AgCs2SbCl6 double perovskite (Fm-3m); r2SCAN+rVV10; unit cell volume: 1196 Å³; number of atoms in the cell: 40
tetragonal intermetallic NpGa3 (P4/mmm); PET-OMat-S (machine-learned potential) (remark: not the ground state); unit cell volume (Z = 1): 77.94 Å³